Simulation summary

When HfWCrC3 (P3m1, #156) is calculated with PBE, the unit cell volume is 63.43 Å³ and the number of formula units Z is 1.
We ran SevenNet-l3i5+D3(BJ) (machine-learned potential) on K2MoOCl5 (I4mm, #107) and found that its unit cell volume is 464.0 Å³, its number of formula units Z is 2 and its volume per atom is 25.78 Å³.
When TiCuZnSn (Pmmm, #47) is calculated with vdW-DF-C09, the unit cell volume is 62.68 Å³ and the number of formula units Z is 1.
We ran HSE06 on MnAlPb (Pnma, #62) and found that its cell volume (Z = 4) is 263.3 Å³ and its volume per atom is 21.94 Å³.